Sr2Ir3PdSb4 (P-4m2)
functional: r2SCAN meta-GGA
absorption of a small sphere in water (400 to 700 nm): 27 μm²/μm³
absorption of a small sphere in water (700 to 1350 nm): 6.7 μm²/μm³